First-principles data

| Crystal | Symmetry | Method | Remark | Total spin moment [μB/formula unit] |
|---|---|---|---|---|
| Na2LiTiF6 | P21/c | r²SCAN+U | the magnetic order is undecided | 1.0 |